DFT results

compound; symmetry; case; theory; remark; electron effective mass [mₑ]
cubic SnSe (tin(II) selenide); P213; -; r2SCAN meta-GGA; -; 0.33
hexagonal trisodium antimonide; -; biaxially strained by +2% in the (0001) plane; r2SCAN meta-GGA; -; 0.11
LuBr3; R-3; -; r2SCAN meta-GGA; -; 1.55
hexagonal InB5N6; P-62m; -; GFN1-xTB (tight binding); doubtful: it relaxed to a cell whose proportions differ from the given one's by over 8%; 1.16
orthorhombic GeS2 (germanium disulphide); Ibam; -; r²SCAN+D3(BJ); -; 0.64
MgAl2GeN4; I-4; on the lattice of MgGa2GeN4; DFT (PBEsol); -; 0.25
tetragonal MgIn2GeN4; I-4; -; DFT (PBEsol); -; 0.11
cubic Li3AgBr4; Pm-3m; -; r²SCAN+D3(BJ); -; 0.28
rhombohedral Ga3Al2N5; R3m; biaxially strained by +1.5% in the (0001) plane; r2SCAN meta-GGA; -; 0.22
rhombohedral TlCrO3; R3c; -; r²SCAN+U+rVV10; -; 0.42
tetragonal LaScInN3; I4mm; -; DFT (PBEsol); doubtful: the gap is so narrow that the bands may be inverted; 0.18
GaAlSb2; P-4m2; +2.4% biaxial strain in the (001) plane; PBEsol+D3(BJ); doubtful: the gap is so narrow that the bands may be inverted; 0.11